{"formula": "Cu1 F6 Sr2", "sg": "Pba2", "xc": "r²SCAN+U", "⟨V_Bader⟩(Sr) [Å³]": 16.2, "⟨V_Bader⟩(Cu) [Å³]": 10.8, "⟨V_Bader⟩(F) [Å³]": 15.1}
{"formula": "Cu2 La2 Sc1", "sg": "P4/mbm", "xc": "r²SCAN", "real part ε1 of the complex permittivity for 633 nm light": -7.0, "ε″(633 nm)": 10}
{"formula": "Hf5 Sc5 Si6", "sg": "Amm2", "xc": "r²SCAN", "plasma frequency [eV]": 2.60, "Fermi-surface rms average of vF [×10⁵ m/s]": 2.63, "ρ0λ product [×10⁻¹⁶ Ω m²]": 20.5, "ħω_p,min [eV]": 2.19, "maximum plasma frequency [eV]": 3.04, "resistivity–mean free path product along the best axis [×10⁻¹⁶ Ω m²]": 15.8}
{"formula": "normal spinel CoGa2O4", "xc": "r²SCAN", "highest magnetic moment on any atom [μ_B]": 2.45, "μ_0M_s [T]": 0.00, "energy of the lowest non-ferromagnetic order relative to the ferromagnetic state [meV per magnetic atom]": -14}
{"formula": "NiPt2Au", "sg": "P4/mmm", "xc": "r²SCAN", "mean net atomic charge of Ni from Bader analysis [e]": 0.52, "mean net atomic charge of Pt from Bader analysis [e]": -0.27, "mean net atomic charge of Au from Bader analysis [e]": 0.01}
{"formula": "Bi1 S3 Sc1", "sg": "Pnma", "case": "gap: own, wavelength: 589, thickness: 500", "xc": "r²SCAN with independent particles and r²SCANh's gap, where absorption reaches 1 per μm", "remark": "by direct transitions alone, 0.38 eV above the indirect gap", "absorption onset (α = 1 μm⁻¹) [eV]": 2.83}
{"formula": "Co1 Hf1 O6 Sr2", "sg": "P4/mmm", "xc": "r²SCAN", "⟨μ_spin(Co)⟩ including induced moments [μ_B]": 2.58}
{"formula": "Cr4 Fe1 Mg1 O8", "sg": "Cm", "xc": "r²SCAN+U", "⟨V_Bader⟩(Mg) [Å³]": 5.2, "⟨V_Bader⟩(Fe) [Å³]": 11.5, "⟨V_Bader⟩(Cr) [Å³]": 7.7, "⟨V_Bader⟩(O) [Å³]": 12.4}
{"formula": "Ba1 Cr1 N2", "sg": "Cmce", "xc": "r²SCAN", "density [g/cm3]": 5.56, "formation energy ΔEcp relative to the most competing phases [meV per atom]": 29, "cohesive energy [eV per atom]": 4.75, "N(EF) [per eV per atom]": 0.21}
{"formula": "O12 Sc2 Se4 Sr1", "sg": "P-1", "xc": "HSE06", "calculated electronic band gap [eV]": 5.63}
{"formula": "Ca4 H14 Mg3", "sg": "P-62m", "xc": "r²SCAN", "average energy of the polar longitudinal-optic modes [meV]": 111}
{"formula": "Ca1 Nb1 O3", "sg": "Imma", "xc": "r²SCAN", "elastic constant C11 [GPa]": 283, "elastic constant C12 [GPa]": 76.3, "elastic constant C13 [GPa]": 179, "elastic constant C22 [GPa]": 347, "elastic constant C23 [GPa]": 98.5, "elastic constant C33 [GPa]": 324}